- Hg2CdTe2S in Cmc21: r²SCAN+rVV10 energy of the nonpolar reference structure relative to the polar phase 140 meV atom⁻¹